We ran r2SCAN+SOC on triclinic C30H40Br2O2S2 [P-1, no. 2] and found that its VB spin splitting is 0.00 meV, its α (VB spin splitting) is 0.00 eV Å, its spin-splitting energy ΔE (CB) is 0.00 meV and its SOC-induced spin-splitting parameter α (conduction band) is 0.00 eV Å.